Computed values

Within r2SCAN, SrZnO2 (space group Pnma) is found to have a density of 5.59 g cm⁻³, an energy relative to competing phases of -16 meV per atom and a cohesive energy (E_coh) of 4.56 eV per atom. Li2CeP2 (space group P-3m1) was studied in HSE06, where its calculated band gap equals 1.5 eV. PtSiS (space group P2_13) was studied in r2SCAN, where its average sound velocity vm equals 3.61 km s⁻¹, its maximum sound velocity over all directions equals 6.14 km s⁻¹, its minimum sound velocity over all directions equals 2.95 km s⁻¹, its characteristic acoustic impedance of the polycrystalline material equals 49.4 MRayl and its minimum lattice thermal conductivity at 300 K (Cahill model) equals 0.93 W/m-K. Within PET-OMAD-S (machine-learned potential), In2NP (space group P-4m2) is found to have a V/N of 20 Å^3/atom. RuCu2Al (space group P-3m1) (in the unit cell of AgCu2Al) was studied in PBEsol (remark: doubtful), where its mean Fermi velocity ⟨vF⟩ equals 2.918 10⁵ m/s. Within r2SCAN, Ti2ReGe2 (space group P4/mbm) is found to have an E_f of -0.5 eV per atom. LiZrFe4Co6 (space group P4/mmm) was studied in PBE, where its total magnetic moment per atom equals 1.6 μB/atom. HgBe3Te4 (space group I-42m) was studied in r2SCAN, where its density equals 6.04 g cm⁻³, its energy relative to competing phases equals 35 meV per atom and its cohesive energy (E_coh) equals 2.98 eV per atom. Within HSE06, Tl2HgTe2 (space group Pbam) is found to have a calculated band gap of 0.3 eV. Within PBEsol on HSE06 bands with spin–orbit coupling, ZrPtGe (space group F-43m) (-1% (111) biaxial strain) is found to have an electron mobility averaged over all directions at 300 K of 64.77 cm²/(V s), an electron mobility at 300 K averaged over directions in the strained plane of 62.11 cm²/(V s), an electron mobility μe normal to the strain plane at 300 K of 70.07 cm²/(V s), a hole mobility μh at 300 K (averaged over directions) of 288.7 cm²/(V s), a mean μp within the strained plane at T = 300 K of 361.2 cm²/(V s) and a hole mobility μ⊥ at 300 K (perpendicular to the strain plane) of 143.6 cm²/(V s). Zr3GeO8 (space group I-42m) was studied in PBE, where its total magnetic moment per atom equals 0.0 μB/atom. Within r2SCAN+rVV10, Tl2CdSnTe4 (space group I-42m) is found to have a hole effective mass in the heaviest direction of 1.35 m_e, a splitting between the top two valence bands at the VBM of 0.63 eV, a minimum CB to CB+1 separation ΔE_min around the CBM of 1.48 eV, a minimum splitting between the top two valence bands near the VBM of 0.54 eV and an n-type Nv*K* of 3.8. Fe3CrO6 (space group Pc) (transition: Néel) was studied in PBE force theorem, where its force-theorem Weiss temperature equals -1664 K, its force-theorem magnon bandwidth equals 235 meV and its magnon velocity from the magnetic force theorem equals 55.6 km s⁻¹. Within r2SCAN+rVV10, epsilon-InSe (space group P-6m2) is found to have a hole effective mass in the heaviest direction of 1.64 m_e, a splitting between the top two valence bands at the VBM of 1.22 eV, a minimum CB to CB+1 separation ΔE_min around the CBM of 1.04 eV, a minimum splitting between the top two valence bands near the VBM of 1.05 eV, an abs(Ec↑ − Ec↓) of 0.00 eV and a depth of the highest opposite-spin valence state below the valence band maximum of 0.00 eV. In the lab, InSe (hexagonal) shows a hole mass of 0.5 m_e (in the basal plane). Co2P (space group Fm-3m) (on the lattice of Ir2P) was studied in r2SCAN (remark: doubtful), where its density of states within about 0.2 eV of the Fermi energy equals 0.679 states/eV per atom. Within HSE06@PBE, HfZrSnS6 (space group P3m1) (+1.5% (0001) biaxial strain) is found to have a calculated band gap of 1.8 eV. Within HSE06, an ultrathin sheet of PtS2 (space group P-3m1) (1 ML) is found to have a calculated direct band gap of 2.873 eV. Ca2PdAg2Zn4 (space group C2/m) was studied in PET-OMat, quasi-harmonic to first order (on a structure that the potential relaxed and DFT didn't), where its αL (directional avg., 300 K, ML potential) equals 22.9 ppm/K and its thermodynamic Grüneisen parameter at 300 K computed with a machine-learned interatomic potential equals 1.96. Within r2SCAN+rVV10, BaHg2Tl6 (space group P-31m) (no spin) is found to have a V/N of 29 Å^3/atom. Within PBEsol with the coupling to phonons, TiMo2C2 (space group P-3m1) is found to have a γ of 6.04 mJ/(mol K²). V2HfSi (space group Fm-3m) was studied in PBEsol (remark: doubtful), where its calculated band gap equals 0.0 eV. Fe2GeS4 (space group Fd-3m) (+0.8% (001) biaxial strain) was studied in PBEsol, where its density equals 4.624 g cm⁻³, its average nearest-neighbour interatomic distance equals 2.265 Å, its shortest S–X distance (X in the first shell) equals 2.244 Å, its longest S bond length in the first coordination shell equals 2.393 Å and its out-of-plane strain normal to (001) equals -0.761 %. CsCl-type SrO was studied in HSE06, where its calculated minimum direct band gap equals 4.38 eV. As measured, SrO (NaCl type, Fm-3m) has a smallest direct gap of 5.79 eV (single crystal, 2 K, direct gap at X point). Within r2SCAN, from the optical spectrum, Li4ZrPt3Au2 (space group P4/mmm) is found to have a Drude plasma energy ħω_p of 5.25 eV.